Simulation summary

| formula | symmetry | theory | highest polar longitudinal frequency [cm-1] |
|---|---|---|---|
| monoclinic ordered AgAlSe0.5S1.5 | C2 | r2SCAN | 486 |